Crystal, Symmetry, System, Functional, Density of states within about 0.4 eV of the Fermi energy [states/eV per atom]
Cd1 Cu2 Se2 Sn1 Te2, Fmm2, -, PBEsol+D3(BJ), 0.131
Al1 Hf1 Pt1 Rh1, I4̄m2, "substitutional Sc impurity at the Hf site, on 1 of 8 sublattice sites", r²SCAN, 0.300